NaSrSCl in P4/mmm, no. 123 by optB86b-vdW → unit cell volume (Z = 1) 101.4 Å³
LaAu5 in P6/mmm, no. 191 by r²SCAN+rVV10 → volume of the unit cell 124.4 Å³, number of formula units Z 1
rubidium calcium chloride (RbCaCl3) in P4/mbm, no. 127 by r2SCAN → unit cell volume 301.9 Å³, number of formula units Z 2
LaNi2O6 in P-31m, no. 162 by r²SCAN+U → unit cell volume 106.5 Å³, number of atoms in the cell 9
LiSc7Al(NH)(NH2)3F20 in P1, no. 1 by r2SCAN → unit-cell volume (Z = 1) 460.8 Å³
Al2TaNbSe8 in Immm, no. 71 by HISS+SOC → unit cell volume 555.6 Å³, number of atoms in the cell 24
barium oxide (BaO) in P6_3/mmc, no. 194 by SevenNet-l3i5 (machine-learned potential) → unit-cell volume 103.0 Å³, number of atoms in the cell 4, volume per atom 25.75 Å³
indium monotelluride (InTe) in R-3m, no. 166 by r²SCAN+D3(BJ) → volume of the conventional unit cell (hexagonal axes, Z = 6) 432.8 Å³
Sc5Ga2Sn in I4/mcm, no. 140 by r2SCAN → unit cell volume (Z = 4) 692.8 Å³
PdAu5Cu4 in Cmmm, no. 65 by PBEsol → unit cell volume (Z = 2) 290.3 Å³
In2GaAlSbAs3 in Pmm2, no. 25 by PET-OMat-S (machine-learned potential) → volume of the conventional unit cell 224.2 Å³, number of formula units Z 1
AgAu3Hg4S4 in P-1, no. 2 by PBEsol → volume of the conventional unit cell (12 atoms) 283.3 Å³, volume per atom 23.61 Å³
TiSi3C4 in Amm2, no. 38 by sX-LDA → unit-cell volume (Z = 2) 171.3 Å³
calcium carbide (CaC2) in P4_2/mnm, no. 136 by PBEsol → unit cell volume (Z = 2) 100.6 Å³
ZrSnO4 in P2/c by r2SCAN → unit cell volume 146.4 Å³, number of atoms in the cell 12
MgHfAu2 in Fm-3m, no. 225 by SOGGA → unit cell volume (Z = 4) 285.5 Å³, volume per atom 17.84 Å³